monoclinic ordered Ni$_{2}$Sn$_{0.5}$Ge$_{0.5}$ [P2$_{1}$/m, #11], (2 1 0) face, spin-paired calculation
functional: r2SCAN
work function Φ: 4.7 eV